Task: estimate the GGA-PBE result for CdHgZnTe₃ in #156.
Answer: volume of the unit cell (6 atoms) 207.6 Å³ and volume per atom 34.59 Å³

Q: What does CHGNet 0.3.0 (machine-learned potential) give for anti-rutile dititanium nitride?
A: The volume of the conventional unit cell (6 atoms) is 73.97 Å³.

Q: What does HSE give for Cd₂Hg₂ZnSe₅ in #119?
A: The unit cell volume is 558.9 Å³, the number of atoms in the cell is 20 and the volume per atom is 27.94 Å³.

Task: estimate the r²SCAN+rVV10 result for CuZnCl₃ in #12.
Answer: conventional cell volume (20 atoms) 446.6 Å³ and volume per atom 22.33 Å³

Q: What does GGA-PBEsol give for InGaSbP in #24?
A: The cell volume V is 426.3 Å³ and the number of atoms in the cell is 16.

Q: What does mBEEF give for stillwellite-type calcium borophosphate?
A: The unit cell volume is 260.3 Å³, the number of formula units Z is 3 and the volume per atom is 10.84 Å³.

Task: estimate the PET-OMat-S (machine-learned potential) result for Ir2AgPt3Ni2Al8 in Amm2 (remark: doubtful: it relaxed to a cell whose proportions differ from the given one's by over 8%).
Answer: cell volume (Z = 2) 453.4 Å³

Task: estimate the r²SCAN result for rock-salt MgS in Fm-3m.
Answer: cell volume (8 atoms) 140.1 Å³

Task: estimate the HSE result for Ba3Ho4O9 in R32.
Answer: cell volume V (hexagonal axes) 804.0 Å³, number of formula units Z 3 and volume per atom 16.75 Å³

Q: What does PET-MAD-S 1.6 (machine-learned potential) give for zinc-blende mercury(II) selenide in #216?
A: The unit cell volume is 238.5 Å³, the number of atoms in the cell is 8 and the volume per atom is 29.81 Å³.

Q: What does GGA-PBEsol give for RbBaSrTlI₆ in #146?
A: The unit-cell volume (hexagonal axes, 30 atoms) is 1473 Å³ and the volume per atom is 49.11 Å³.

Q: What does GGA-PBEsol give for Ti₃VRu₂Si₄ in #38?
A: The volume of the unit cell is 281.5 Å³, the number of formula units Z is 2 and the volume per atom is 14.07 Å³.